Within r2SCAN, BaZn2F6 (space group P-31m, No. 162) is found to have a shear modulus G of 21.9 GPa, a Young's modulus of elasticity of 59.3 GPa, a Poisson's ratio of 0.35, a density of 4.56 g/cc, an inverse volume compressibility of 66.0 GPa and a universal elastic anisotropy (A_U) of 1.7.

Within r2SCAN, V3BO (space group Cmcm, No. 63) is found to have a shear modulus G of 138 GPa and a Young's modulus of elasticity of 341 GPa.